Computed values

Task: estimate the r2SCAN+rVV10 shifted to the HSE06 gap result for rhombohedral Ag1 Cl1 S1 Sr1 [R3̄m].
Answer: refractive index at long wavelengths 2.10, electronic permittivity 4.40, refractive index at 589 nm 2.19, birefringence at long wavelengths 0.031, birefringence at 589 nm 0.049 and Abbe number 13

Task: estimate the r2SCAN shifted to the HSE06 gap with spin–orbit coupling result for orthorhombic Br4 Pb1 Tl2 [Pbam].
Answer: refractive index at long wavelengths 2.23, electronic permittivity 4.99, refractive index at 589 nm 2.38, birefringence at long wavelengths 0.068, birefringence at 589 nm 0.087 and Abbe number 10